Calculated properties

Compound & Space group & lab value & Functional & Result \\
\hline
orthorhombic Al$_{17}$Mo$_{4}$S$_{32}$ & Cmm2 & - & r²SCAN & volumetric mass density 3.25 g/cc; formation energy with respect to competing phases 19 meV atom⁻¹; energy of cohesion 4.52 eV per atom \\
CaNiAsH2 & Immm & - & r²SCAN & volumetric mass density 4.71 g/cc; formation energy with respect to competing phases 90 meV atom⁻¹; energy of cohesion 3.38 eV per atom; DOS at E$_{F}$ 0.29 per eV per atom \\
NaCrTc2O6 & R3 & - & r2SCAN+U & volumetric mass density 5.58 g/cc \\
monoclinic NO$_{4}$Si$_{2}$ & Cm & - & r²SCAN & volumetric mass density 2.07 g/cc; energy of cohesion 6.22 eV per atom \\
monoclinic KSbSe$_{2}$ & C2/c & - & r2SCAN+rVV10 & volumetric mass density 4.12 g/cc; formation energy with respect to competing phases -15 meV atom⁻¹; energy of cohesion 3.09 eV per atom \\
hexagonal LaPo & P$\bar{6}$m2 & - & r2SCAN+rVV10 & volumetric mass density 7.91 g/cc; formation energy with respect to competing phases 32 meV atom⁻¹; energy of cohesion 4.79 eV per atom; DOS at E$_{F}$ 0.28 per eV per atom \\
rhombohedral AlO$_{3}$Y & R$\bar{3}$c & AlO3Y (Pnma): density = 5.37 g/cm³ (298 K, Ce-activated) & r2SCAN+rVV10 & volumetric mass density 5.43 g/cc; formation energy with respect to competing phases 25 meV atom⁻¹; energy of cohesion 7.01 eV per atom \\
tetragonal Co$_{2}$Si$_{5}$Y & P4mm & - & r²SCAN & volumetric mass density 5.03 g/cc; energy of cohesion 5.07 eV per atom; DOS at E$_{F}$ 0.238 per eV per atom \\
KFeCl4 & F-43m & - & r2SCAN+rVV10 & volumetric mass density 0.89 g/cc; formation energy with respect to competing phases 165 meV atom⁻¹; energy of cohesion 3.28 eV per atom \\
TmLu3C2O2 & R-3m & - & r²SCAN & volumetric mass density 11.02 g/cc; formation energy with respect to competing phases 5 meV atom⁻¹; DOS at E$_{F}$ 0.02 per eV per atom \\
trigonal AcFeH$_{8}$Mg$_{2}$ & P$\bar{3}$m1 & - & r²SCAN & volumetric mass density 4.89 g/cc; formation energy with respect to competing phases 20 meV atom⁻¹; energy of cohesion 2.93 eV per atom; DOS at E$_{F}$ 0.16 per eV per atom \\
orthorhombic In$_{3}$LuO$_{8}$Sr$_{2}$ & Pmn2$_{1}$ & - & r²SCAN & volumetric mass density 7.24 g/cc; formation energy with respect to competing phases 8 meV atom⁻¹; energy of cohesion 5.29 eV per atom \\
Na3Mn2Si2O8 & P1 & - & GGA-PBE & volumetric mass density 2.88 g/cc; formation energy with respect to competing phases 74 meV atom⁻¹; energy of cohesion 5.09 eV per atom; DOS at E$_{F}$ 0.40 per eV per atom \\
monoclinic CaFeLa$_{2}$O$_{6}$ & C2/m & - & r2SCAN+U & volumetric mass density 5.83 g/cc; formation energy with respect to competing phases 71 meV atom⁻¹ \\
tetragonal C$_{2}$KNi & P4/mmm & - & r2SCAN+rVV10 & volumetric mass density 2.32 g/cc; formation energy with respect to competing phases 490 meV atom⁻¹; energy of cohesion 4.85 eV per atom \\
hollandite Cr$_{4}$KO$_{8}$ & - & - & r²SCAN & volumetric mass density 4.47 g/cc; formation energy with respect to competing phases -2 meV atom⁻¹; energy of cohesion 5.16 eV per atom; DOS at E$_{F}$ 0.24 per eV per atom \\
hexagonal HLi & P$\bar{6}$m2 & HLi (Fm-3m): density = 0.78 g/cm³ (relative density), cohesive energy = 112.5 kcal/mol (298 K) & r²SCAN & volumetric mass density 0.79 g/cc; formation energy with respect to competing phases 119 meV atom⁻¹; energy of cohesion 2.31 eV per atom \\
tetragonal CoSb$_{2}$Ti$_{4}$Zr & I4/mcm & - & r²SCAN & volumetric mass density 6.66 g/cc; energy of cohesion 4.72 eV per atom; DOS at E$_{F}$ 0.793 per eV per atom \\
K2CaSn & Fm-3m & - & r2SCAN+rVV10 & volumetric mass density 2.70 g/cc; formation energy with respect to competing phases 362 meV atom⁻¹; energy of cohesion 1.91 eV per atom; DOS at E$_{F}$ 0.04 per eV per atom \\
beta-cristobalite O$_{2}$Si & I$\bar{4}$2d & a = 5.07, c = 7.17 Å (β-cristobalite); O2Si (hexagonal): density = 2650 kg/m³, or 2.65 g/cm³ (298 K) & GGA-PBEsol & volumetric mass density 2.166 g/cc; mean nearest-neighbor separation 1.621 Å; lattice parameter a 5.005 Å; c 7.353 Å; minimum nearest-neighbour distance for Si 1.621 Å \\
tetragonal Ni$_{4}$P$_{2}$Zr & P4$_{2}$/mnm & - & r²SCAN & volumetric mass density 7.64 g/cc; formation energy with respect to competing phases -21 meV atom⁻¹; energy of cohesion 5.29 eV per atom; DOS at E$_{F}$ 0.82 per eV per atom \\
hexagonal RuSbU & P$\bar{6}$2m & - & GGA-PBE & volumetric mass density 12.22 g/cc; formation energy with respect to competing phases -9 meV atom⁻¹; energy of cohesion 5.54 eV per atom; DOS at E$_{F}$ 1.58 per eV per atom \\
BaFe2O4 & F-43m & BaFe2O4 (hexagonal, P63/mmc): density = 4.78 g/cm³ (298 K, X-ray) & r2SCAN+U & volumetric mass density 3.52 g/cc \\
cubic Cl$_{6}$Cs$_{2}$LiW & Fm$\bar{3}$m & - & r2SCAN+rVV10 & volumetric mass density 4.30 g/cc; formation energy with respect to competing phases 41 meV atom⁻¹; energy of cohesion 3.76 eV per atom \\